First-principles data

HSE06+D3(BJ) gives Hf2TiSe6 (R-3) (biaxially strained by +3% in the (0001) plane) a calculated E_g^dir of 1.068 eV, an energy relative to the unstrained structure of 18.69 meV atom⁻¹ and a mean in-plane normal stress in the tension-positive convention of 4.200 GPa.
r2SCAN shifted to the HSE06 gap gives NdBi2O4Br (P4/mmm) an ordinary refractive index at 589 nm of 2.43 and a refractive index n in the crystallographic c direction at λ = 589 nm of 2.29.
r2SCAN predicts that Fe4CoAs4H (I4/m) has a mass per unit volume of 7.05 g/cm^3, a formation energy with respect to competing phases of 117 meV atom⁻¹, a cohesive energy of 3.74 eV/atom and a density of states at the Fermi energy of 0.57 per eV per atom.
r2SCAN gives Ti6C2N (C2/m) a net spin moment of 0.05 Bohr magnetons per atom.
r2SCAN gives C15 TbMn2 a Tb 5d PDOS at E_F (states/eV/Tb atom) of 0.67 and a Mn 3d PDOS at E_F (states/eV/Mn atom) of 0.49.
r2SCAN+rVV10 predicts that non-crystalline silicon-arsenic-selenium (21 at.% Si, 46 at.% As and 33 at.% Se) (remark: a learned potential made the glass) has a mean Born charge of As of 0.06 e, a mean Born charge of Se of -1.38 e and a mean Born charge of Si of 2.02 e.
r2SCAN+rVV10 gives SbAs (C2/m) a χ (monolayer) of 3.78 eV, a layer thickness d (between outermost atomic centres) of 2.76 Å, a bulk interlayer spacing of 5.87 Å and a minimum interlayer atom–atom distance of 3.76 Å.
r2SCAN+U+rVV10 predicts that Tl2WBr4Cl2 (C2/m) has a modulus of the W atomic spin moment with SO coupling of 1.23 μ_B.
r2SCAN+rVV10 predicts that a cubic ScPt(110)/antifluorite Na2O(110) junction, coincidence cell 4 (remark: this method failed a lab check: work of separation) has a work of separation of 1.74 J/m2.
r2SCAN gives CrSi2 (I4/mmm) an interband ε_2 at 0.5 eV of 6.7, an interband ε_2 at 0.75 eV of 7.7, an interband ε_2 at 1 eV of 8.0, an interband ε_2 at 1.25 eV of 8.0, an interband ε_2 at 1.5 eV of 8.1 and an interband ε_2 at 2 eV of 9.1.
r2SCAN gives Sc2InSn (P4/mmm) a Drude plasma frequency of 4.38 eV, a square root of the mean-square Fermi velocity of 5.38 ×10⁵ m/s, an interconnect figure of merit ρλ of 14.9 ×10⁻¹⁶ Ω m², a lowest Drude plasma frequency of 3.79 eV, a maximum Drude plasma frequency of 4.65 eV and a ρ × λ (best axis) of 13.7 ×10⁻¹⁶ Ω m².
r2SCAN gives Na2SrF4 (I41/amd) a hole eff. mass (ab plane) of 2.1 m0 and a hole effective mass along c of 29 m0.
HSE06 gives Sr2CrTaO6 (Fm-3m) a largest unsigned sphere-projected magnetic moment among chromium sites of 2.40 μ_B.
r2SCAN gives ZrNiCd (P-62m) a bulk modulus K of 130 GPa.
r2SCAN predicts that TaFeZn (R-3m) has an E_f of -0.10 eV/atom.
DD-RSH-CAM gives interstitial Bi in Bi6WO12 (R-3) a (+/3+) thermodynamic transition level above the valence band edge of 2.43 eV, a (+/3+) thermodynamic transition level below the conduction band edge of 1.41 eV, a (−/+) thermodynamic transition level above the valence band edge of 2.68 eV and a (−/+) thermodynamic transition level below the conduction band edge of 1.16 eV.
r2SCAN gives Zn3GaAl12 (P4/mmm) a g(E_F) of 0.34 per eV per atom.
HSE06 predicts that Ba2SrTeO6 (C2/m) has a calculated electronic band gap of 5.27 eV.
HSE06 gives VPtGa (Cmcm) (-4.5% uniaxial strain along [010], other dimensions held) a net spin moment of 0.00 Bohr magnetons per atom.
r2SCAN + SOC gives electron transport in GaAlP2 (R3m) a maximum S²σ/τ at room temperature of 13 ×10¹⁰ W/(m K² s), a maximum S²σ/τ at 600 K of 44 ×10¹⁰ W/(m K² s) and a maximum S²σ/τ at 900 K of 90 ×10¹⁰ W/(m K² s).
r2SCAN predicts that the neutral point defect v_Sn (site 1 of 3) in La2Ni3IrSn4 (P-4m2) (supercell size: 30 atoms) has a mean radial displacement of the defect's first coordination shell (positive outward) of 0.023 Å and a maximum atomic displacement in the host lattice of 0.073 Å.
r2SCAN with HSE06 band edges predicts that the point defect Y_i in M-YTaO4 has a luminescence band width at room temperature for capture of a hole by the defect with charge +2 of 0.50 eV.
r2SCAN predicts that half-Heusler NbIrGe (F-43m) has a modulus of rigidity of 84.0 GPa, an elastic modulus (E) of 222 GPa, a ν of 0.32, a mass per unit volume of 11.1 g/cm^3, a K of 206 GPa and a universal anisotropy index (5G_V/G_R + K_V/K_R − 6) of 0.28.
r2SCAN+U predicts that SrLaMnTiO6 (P1) has an E_f of -3.21 eV/atom.
PBEsol predicts that Th2Ru2In (Cmmm) has a bulk modulus K of 103 GPa.
r2SCAN predicts that SrMgZnSn2 (P4/nmm) has a calculated electronic band gap E_g with SOC included of 0.00 eV.
r2SCAN predicts that Zr2TaAu (Pmmm) has an EFG tensor eigenvalue V_zz for Zr of 1.60 ×10²¹ V/m², an electric field gradient asymmetry η at the zirconium nucleus of 0.75, an unsigned quadrupole coupling constant (QCC) of Zr of 6.81 MHz, a position of the highest-frequency peak in the zirconium NQR spectrum of 1.88 MHz, an EFG tensor eigenvalue V_zz for Ta of 25.7 ×10²¹ V/m² and an electric field gradient asymmetry η at the tantalum nucleus of 0.58.
r2SCAN gives Sr2MgCu4Zn3 (P-4m2) a calculated electronic band gap of 0.00 eV.
r2SCAN gives Y2CuGa (P21/m) an electron occupation of the 4d subshell per yttrium atom of 2.0, an Y 4d-band center vs. E_F (occupied states) of -1.70 eV, an electron occupation of the 3d subshell per copper atom of 9.7, a Cu 3d-band center vs. E_F (occupied states) of -3.20 eV, an electron occupation of the 4s subshell per gallium atom of 1.2 and a Ga 4s-band center vs. E_F (occupied states) of -6.22 eV.
r2SCAN+rVV10 gives BaRhB (P4/nmm) a net spin moment of 0.00 Bohr magnetons per atom.
r2SCAN gives Hf2AlN3 (Immm) a softest optical mode frequency at q = 0 (negative if unstable) of 140.3 cm-1.
HSE06 gives As on Si's site next to N on C's site in 4H-SiC (P63mc) a complex binding energy for (As_Si–N_C)[2+] formed from As_Si[+] + N_C[+] (positive if bound) of -1.06 eV, a complex binding energy for (As_Si–N_C)[+] formed from As_Si[+] + N_C[+] + e⁻ (positive if bound) of 0.26 eV and a complex binding energy for (As_Si–N_C)[0] formed from As_Si[+] + N_C[+] + 2 e⁻ (positive if bound) of 1.57 eV.